First-principles data

At the PET-OMat level, elpasolite Cs2KVF6 shows a (∂P/∂T)_V at 300 K (MLIP) of 2.68 MPa/K. At the PET-OMAD level, Nb2MoAl (space group Fm-3m, No. 225) shows a (∂P/∂T)_V at 300 K (MLIP) of 4.61 MPa/K. At the PET-OMAD level, CuAlO2 (space group R-3m, No. 166) shows a (∂P/∂T)_V at 300 K (MLIP) of 3.51 MPa/K. According to PET-OMAD, ZrAuGa (space group F-43m, No. 216) has a (∂P/∂T)_V at 300 K (MLIP) of 3.12 MPa/K.